First-principles data

compound	symmetry	functional	modulus of rigidity [GPa]	modulus of elasticity [GPa]
LuNi5	P6/mmm	r²SCAN	83.6	216